Calculated properties

Calculations on CdHg₄SSeTe₃ [Cm] with SevenNet-0 (machine-learned potential) yield a unit cell volume of 668.0 Å³, a number of formula units Z of 2 and a volume per atom of 33.40 Å³. With PET-MAD-S 1.6 (machine-learned potential), we obtain for ordered Sn₀.₈₇₅Si₀.₁₂₅ [P3m1] a volume of the conventional unit cell (8 atoms) of 267.3 Å³. Calculations on PtZrF6 [R-3] with SevenNet-0 (machine-learned potential) (remark: doubtful: it relaxed to a cell whose proportions differ from the given one's by over 8%) yield a cell volume V (hexagonal axes, Z = 3) of 382.8 Å³ and a volume per atom of 15.95 Å³. With PET-MAD-S 1.6 (machine-learned potential), we obtain for intermetallic SrCa₂Au₃ [P4/mmm] a volume of the unit cell of 149.2 Å³, a number of atoms in the cell of 6 and a volume per atom of 24.86 Å³. Calculations on intermetallic NaPb₃ [P6₃/mmc] with DFT (LDA) yield a cell volume (Z = 2) of 219.9 Å³. Calculations on intermetallic HfPd₄Au₄ [I4/mmm] with PET-MAD-S 1.6 (machine-learned potential) yield a unit cell volume of 298.4 Å³ and a number of atoms in the cell of 18. Calculations on cubic perovskite lanthanum aluminate with DFT-r2SCAN yield a unit cell volume (Z = 1) of 54.31 Å³. Calculations on intermetallic Cu₂NiSn [P4/nmm] with PET-OMat-S (machine-learned potential) yield a volume of the unit cell (Z = 2) of 111.1 Å³. Calculations on NaLiMn(CO3)(PO4) [P21] with r2SCAN+U yield a cell volume (Z = 2) of 286.8 Å³ and a volume per atom of 11.95 Å³. Calculations on LaPrCr2O8 [I-4m2] with r2SCAN+U yield a unit cell volume of 355.4 Å³, a number of atoms in the cell of 24 and a volume per atom of 14.81 Å³. Calculations on Gd2Cu6P5 [I4/mmm] with DFT-r2SCAN yield a unit cell volume of 398.6 Å³ and a number of atoms in the cell of 26. Calculations on ordered Hf₀.₅Ti₀.₅Au [P4mm] with MACE-MPA-0 (machine-learned potential) yield a volume of the unit cell of 72.30 Å³ and a number of atoms in the cell of 4. Calculations on Ti₂TaNbGe₄As₄ [I4mm] with rev-vdW-DF2 yield a conventional cell volume of 412.5 Å³, a number of formula units Z of 2 and a volume per atom of 17.19 Å³. With DFT-r2SCAN, we obtain for the barium copper oxide BaCu₃O₄ [P4/mmm] a unit cell volume of 119.5 Å³ and a number of atoms in the cell of 8. Calculations on hafnium oxysulfide [P2₁3] with WC yield a conventional cell volume (12 atoms) of 181.0 Å³ and a volume per atom of 15.08 Å³. Calculations on intermetallic Mo₂RuCu [Cmmm] with GAM yield a unit-cell volume of 115.0 Å³, a number of formula units Z of 2 and a volume per atom of 14.38 Å³. Calculations on intermetallic CaAu₂Ga₃ [P6/mmm] with r2SCAN+SOC yield a unit cell volume (6 atoms) of 113.9 Å³. Calculations on SnGe [F-43m] with DFT-PBEsol yield a unit cell volume of 228.1 Å³ and a number of formula units Z of 4. Calculations on intermetallic Mo₂Co [Fm-3m] with PET-OMAD-S (machine-learned potential) yield a cell volume of 183.2 Å³ and a number of formula units Z of 4. Calculations on LaCoSn5 [P4/mmm] with DFT-PBEsol yield a unit cell volume of 162.6 Å³ and a number of formula units Z of 1. Calculations on diphosphorus trisulfide [P2₁/c] with r2SCAN+D3(BJ) yield a unit cell volume (Z = 4) of 449.5 Å³. With DFT (LDA), we obtain for HfVSiGe [Pmm2] a volume of the conventional unit cell of 61.59 Å³ and a number of atoms in the cell of 4. Calculations on PdAu2In [P4/mmm] with DFT-r2SCAN yield a cell volume (Z = 1) of 69.79 Å³ and a volume per atom of 17.45 Å³. With SevenNet-0 (machine-learned potential), we obtain for La₂B₃C [Amm2] a unit cell volume (Z = 2) of 216.1 Å³.